Simulation summary

brannerite-type PuTi2O6; r2SCAN+U; net magnetization: 0.42 T
Pnma Ca2Si(001) on Fm-3m MnS(100); r2SCAN+rVV10; ideal work of separation: 1.06 J/m²; shortest distance across the interface: 2.45 angstrom; interface dipole Δ: -0.72 eV